DFT results

According to GGA-PBEsol, hexagonal Ti<sub>4</sub>GaC<sub>2</sub>S in P-6m2, #187 has a ΔH<sub>f</sub> of -1.1 eV/atom.

According to r2SCAN0, trigonal BaZnO<sub>2</sub> in P3<sub>1</sub>21, #152 has a ΔH<sub>f</sub> of -2.3 eV/atom.

At the r²SCAN level, monoclinic CuAl<sub>2</sub>S<sub>3</sub>Br in Cm, #8 shows a ΔH<sub>f</sub> of -1.1 eV/atom.

According to r2SCAN+rVV10, tetragonal Ti<sub>2</sub>Pt<sub>2</sub>InSb in I-42d, #122 (remark: doubtful: it includes the strain energy of another functional's geometry) has a ΔH<sub>f</sub> of -0.9 eV/atom.

According to MACE-MPA-0 (machine-learned potential), orthorhombic V<sub>2</sub>AlB<sub>2</sub> in Cmmm, #65 has a ΔH<sub>f</sub> of -0.7 eV/atom.

According to r2SCAN+rVV10, Ti3N2 in R3m has a ΔH<sub>f</sub> of -1.6 eV/atom.

At the r2SCAN+D4 level, PtTe5 in P-3m1 shows a ΔH<sub>f</sub> of -0.2 eV/atom.

At the r2SCAN+rVV10 level, ZrAs2O5 in P2/c shows a ΔH<sub>f</sub> of -2.2 eV/atom.